{"compound": "Rb2BiWO4(PO4)", "space_group": "Ibca", "method": "DFT (r2SCAN)", "cell volume per atom [Å³/atom]": 18}
{"compound": "Hf8Pd", "space_group": "I4/mmm", "system": "at p = 3 GPa", "method": "DFT (r2SCAN)", "cell volume per atom [Å³/atom]": 20}
{"compound": "GaB3N3As", "space_group": "P3m1", "method": "GFN1-xTB (tight binding)", "cell volume per atom [Å³/atom]": 9}
{"compound": "La3PdNi2", "space_group": "P4/mmm", "method": "MACE-MPA-0 (machine-learned potential)", "cell volume per atom [Å³/atom]": 23}